1. BaAg₄In₄ [P4₂/nmc, no. 137]: r²SCAN zz component of the In electric-field-gradient tensor in its principal axis system 3.91 ×10²¹ V/m², quadrupole asymmetry parameter for indium 0.41, In NQCC (absolute value) 72.9 MHz, maximum indium nuclear quadrupole resonance (NQR) frequency 12.0 MHz
2. Ag₆ZnIn₂ [P4₂/mnm, no. 136]: r²SCAN zz component of the Zn electric-field-gradient tensor in its principal axis system 1.03 ×10²¹ V/m², quadrupole asymmetry parameter for zinc 0.77, Zn NQCC (absolute value) 3.04 MHz, maximum zinc nuclear quadrupole resonance (NQR) frequency 0.836 MHz, zz component of the In electric-field-gradient tensor in its principal axis system -2.61 ×10²¹ V/m², quadrupole asymmetry parameter for indium 0.38
3. RbBaPdF₆ [Imma, no. 74]: r²SCAN zz component of the Rb electric-field-gradient tensor in its principal axis system -4.85 ×10²¹ V/m², quadrupole asymmetry parameter for rubidium 0.31, Rb NQCC (absolute value) 15.7 MHz, maximum rubidium nuclear quadrupole resonance (NQR) frequency 7.96 MHz, zz component of the Ba electric-field-gradient tensor in its principal axis system -10.5 ×10²¹ V/m², quadrupole asymmetry parameter for barium 0.58
4. RhZnGe [I4/mmm]: r²SCAN nearest-neighbour Ge–Ge distance 2.45 Å, dNN(Rh–Ge) 2.51 Å, nearest-neighbour Zn–Zn distance 2.63 Å
5. I-42m Cu2CdGeTe4(001) on Pm-3m SrZrO3(100): r²SCAN+rVV10 ideal work of separation 0.87 J/m2, shortest nearest-neighbour distance across the interface 1.91 Å, interface dipole potential 0.60 eV
6. SrZnTeO₅ [C2/c, no. 15], conduction electrons: r²SCAN with spin–orbit coupling S at carrier concentration 1e+18 cm⁻³ and T = 900 K -509 μV K⁻¹, S at carrier concentration 1e+19 cm⁻³ and T = 900 K -314 μV K⁻¹, S at carrier concentration 1e+20 cm⁻³ and T = 900 K -138 μV K⁻¹
7. LaPbSbO6 [P312], -1% biaxial strain in the (11-20) plane: GGA-PBEsol softest optical mode frequency at q = 0 (negative if unstable) 85.66 cm^-1, mean electronic dielectric constant ε∞ 4.521, n∞ (orientational average) 2.126
8. Sr₃Ga₂P₄ [C2/c, no. 15], bands: hse06, direction: slowest, kelvin: 600, field: 100, length: 50: ensemble Monte Carlo (on r²SCAN's valleys corrected by HSE06) (remark: with couplings borrowed from higher states) drift velocity of electrons at 100 kV/cm and 600 K, in the slowest direction 0.09 10⁷ cm/s, mean energy of electrons at 100 kV/cm and 600 K, in the slowest direction 0.139 eV, mean velocity of electrons over their first 50 nm at 100 kV/cm and 600 K, in the slowest direction 0.09 10⁷ cm/s, electron mobility along the field by Monte Carlo at 600 K, in the slowest direction 10 cm²/(V s)
9. NbMoAl₆ [C2/m, no. 12]: LDA net magnetic moment μ 0.03 μB/atom
10. baddeleyite-type titanium(IV) oxide [P2₁/c, no. 14], free holes: HSE06 with spin–orbit coupling max. power factor/τ (T = 300 K) 20 ×10¹⁰ W/(m K² s), max. power factor/τ (T = 600 K) 45 ×10¹⁰ W/(m K² s), max. power factor/τ (T = 900 K) 63 ×10¹⁰ W/(m K² s)
11. InB₃P₂Sb₂ [C2, no. 5]: r²SCAN formation enthalpy 0.16 eV per atom
12. Ba₂GeAs₂ [P2₁/c, no. 14]: r²SCAN+rVV10 specific heat at constant volume at 298 K 0.242 J/g·K